First-principles data

RPBE run on CrAs (Pnma) finished: spin contribution to the Cr magnetic moment = 2.51 μ_B, spin contribution to the As magnetic moment = 0.08 μ_B; vs observed: ordered moment = 1.7 μB (MnP type, for Cr, double helical order)